{"compound": "lanthanum aluminum germanide LaAl2Ge2", "space_group": "P-3m1", "method": "a learned potential, quasi-harmonic to first order, on a structure that the potential relaxed and DFT didn't", "MLIP-predicted c-axis CTE at 300 K [10⁻⁶/K]": 8.8}